First-principles data

Task: estimate the r²SCAN with HSE06 band edges result for a Si-on-N antisite (Si_N) in β-Si3N4 (2c position, (x, y, z) = (1/3, 2/3, 0.25)) (remark: further charges may be stable).
Answer: transition level below conduction band (+3/+2) 5.57 eV, transition level above valence band (+2/+1) 0.42 eV, transition level below conduction band (+2/+1) 5.35 eV, transition level above valence band (+1/0) 3.63 eV and transition level below conduction band (+1/0) 2.14 eV

Q: What does r²SCAN with HSE06 band edges give for a H interstitial defect (H_i) in ZnInGaO4 [R3m, rhombohedral]?
A: The transition level below conduction band (+1/0) is 0.03 eV.

Q: What does r²SCAN with HSE06 band edges give for Ta incorporated on the Sn sublattice (Ta_Sn) in tetragonal rutile SnO2 (remark: further charges may be stable)?
A: The transition level below conduction band (+1/0) is 0.02 eV.

Q: What does r²SCAN with HSE06 band edges give for Co on Zn's site in Sr3ZnPtO6 [R-3c]?
A: The transition level below conduction band (+2/+1) is 4.22 eV, the transition level above valence band (+1/0) is 0.97 eV, the transition level below conduction band (+1/0) is 3.42 eV, the transition level above valence band (0/-1) is 3.44 eV and the transition level below conduction band (0/-1) is 0.95 eV.

Q: What does r²SCAN with HSE06 band edges give for Li incorporated on the Mg sublattice (Li_Mg) in triclinic Mg2V2O7 (2i position, fractional coordinates 0.01, 0.29, 0.08) (remark: further charges may be stable)?
A: The transition level below conduction band (+3/+2) is 4.19 eV.